compound, symmetry, method, DOS at E_F with SOC [per eV per atom]
monoclinic Rh3Te2, "P21/m, No. 11", r²SCAN, 0.40